tetragonal Mg4KAsP2 (P4/mmm)
functional: r2SCAN shifted to the HSE06 gap
n∞: 2.54
electronic dielectric constant: 6.44
real part of the complex refractive index at 589 nm: 2.80
birefringence Δn at long wavelengths: 0.037
birefringence at 589 nm: 0.057
E_onset (direct absorption, α = 1/μm): 2.37 eV

trigonal Al2AsSb (P3m1)
functional: r2SCAN+rVV10
hole effective mass (harmonic mean over directions): 0.263 m0

monoclinic ZrSrSi2O7 (C2)
functional: DFT-r2SCAN
G: 64.2 GPa
tensile modulus: 167 GPa
Poisson's coefficient ν: 0.30
D_calc: 4.06 g/cm3
bulk modulus −V(∂P/∂V): 136 GPa
universal anisotropy factor AU: 1.3

monoclinic Hf4CaSr3O12 (Pm), H interstitial
functional: r2SCAN with HSE06 band edges
trap level Et − Ev (+/-): 4.14 eV
trap depth Ec − Et (+/-): 1.77 eV

orthorhombic InLiK2As2 (Cmce), C substitutional on As, Wyckoff 8e, fractional coordinates (0.25, 0.4, 0.25), defect formation energy minimized over allowed chemical potentials
functional: r2SCAN+rVV10 with HSE06 band edges
formation energy with the Fermi level at midgap: 3.34 eV

tetragonal NbCs2Cl6 (I4/mmm)
functional: r2SCAN+rVV10
average electron effective mass: 7.50 m0

rhombohedral Al2ZnAgSc4 (R-3m)
functional: DFT-r2SCAN
remark: metallic, and in good metals electrons carry most of the heat
B/G: 1.76
longitudinal sound velocity vL: 5.79 km s⁻¹
shear wave velocity: 3.29 km s⁻¹
mean acoustic wave velocity: 3.66 km s⁻¹
Debye temperature (ΘD): 405 K
lower limit of lattice thermal conductivity: 0.95 W m-1 K-1

trigonal Sn2Pd4Sr3As2 (P-3m1)
functional: DFT-r2SCAN
E_f: -0.83 eV atom⁻¹

monoclinic NiHo2Si (P21/m)
functional: anisotropic Eliashberg theory in r2SCAN
r2SCAN superconducting critical temperature from the anisotropic Eliashberg equations with any spin–orbit coupling (SOC) correction applied: 0.0 K

Fe6SnGe (P4/mmm)
functional: DFT-PBEsol
remark: without LO-TO splitting
highest Γ-point phonon frequency: 277 cm-1

K (Im-3m)
functional: DFT-PBEsol
unit-cell parameter a: 5.213 Å
observed: a = 5.31 Å (bcc, 293 K)

Cs5PtSb2 (R-3m)
functional: r2SCAN+rVV10
Pt local moment: 0.28 μB
Sb local moment: 0.08 μB